First-principles data

rhombohedral Ba3La4O9 [R3, no. 146] by DFT (r2SCAN) (remark: signs depend on the cell's orientation) → piezoelectric matrix element e11 (stress-charge form) 0.17 C/m², piezoelectric matrix element e14 (stress-charge form) 0.13 C/m², piezoelectric matrix element e15 (stress-charge form) -0.20 C/m², piezoelectric matrix element e22 (stress-charge form) 0.01 C/m², piezoelectric matrix element e31 (stress-charge form) 0.04 C/m², piezoelectric matrix element e33 (stress-charge form) -0.97 C/m²
tetragonal Tl3Ge2Br2Cl5 [I4/mmm, no. 139] by r²SCAN+rVV10 → nearest-neighbour bond length d(Ge–Cl) 2.57 Å, nearest-neighbour bond length d(Ge–Br) 2.76 Å, nearest-neighbour bond length d(Tl–Br) 3.18 Å, nearest-neighbour bond length d(Tl–Cl) 3.43 Å